With r²SCAN, we obtain for CuGaY2 (space group Fm-3m, cubic) a L* of 74, a CIELAB red-green coordinate a* of 4, a CIE b* of 0.00 and a chroma in the CIE L*a*b* colour space of 4. Calculations on IrNiPt2 (space group R3m, rhombohedral) with r²SCAN yield an occupation n_3d per Ni atom of 8.7, a centroid of the occupied Ni 3d PDOS (E_F = 0) of -2.14 eV, an occupation n_5d per Ir atom of 7.9, a centroid of the occupied Ir 5d PDOS (E_F = 0) of -3.51 eV, an occupation n_5d per Pt atom of 8.9 and a centroid of the occupied Pt 5d PDOS (E_F = 0) of -3.66 eV.